First-principles data

With r²SCAN, we obtain for Al₂Co₉Ta (P4/mmm) a L* value of 79, an a* value of 4, a color parameter b* of 1 and a CIELAB chroma of 4.